At the OFR2 level, TiVZn₄ (space group P4/mmm, no. 123) shows an electronic DOS in a window of about ±0.2 eV centered on the Fermi energy of 0.597 states/eV per atom.